Hf₃FeRu₂ (P4/mmm) by r2SCAN => ρ × λ (worst axis) 45.7 ×10⁻¹⁶ Ω m²
Y₄Rh₃Ir (P4/mmm) by r2SCAN => K0 122 GPa
NaTl₂InI₄ (P2/m) by r2SCAN+rVV10 => hull distance 36 meV atom⁻¹, cohesive energy per atom 2.61 eV atom⁻¹, crystal density 5.53 g/cm3, formation energy with SOC -0.774 eV atom⁻¹
tetragonal InGaP₂(100) [zincblende (110)]/trigonal HfS₂(0001) stack by r2SCAN+rVV10 => ideal work of separation (W_sep) 0.245 J m-2, shortest nearest-neighbor distance across the interface 3.16 angstrom, dipole-induced potential shift at the interface -0.249 eV
patronite VS₄ (C2/c) by r2SCAN+rVV10 => axial strain εa (%) at a volume strain of 1% 0.25, relative change in lattice constant b (%) for a volume expansion of 1% 0.46, Δc/c (%) per 1% ΔV/V 0.43
Sc2(CN2)3 (R-3c) by r2SCAN => crystal density 2.35 g/cm3, decomposition energy (negative if stable) -67 meV atom⁻¹, cohesive energy per atom 6.28 eV atom⁻¹
Pt₆In₂H (Fm3̄m) by r2SCAN => real dielectric function ε1(633 nm) -6.1, imaginary part of the relative permittivity at 633 nm 53
orthorhombic InVO₄(010)/cubic Si(111) stack by r2SCAN+rVV10 => ideal work of separation (W_sep) 2.45 J m-2, shortest nearest-neighbor distance across the interface 1.69 angstrom, dipole-induced potential shift at the interface 2.34 eV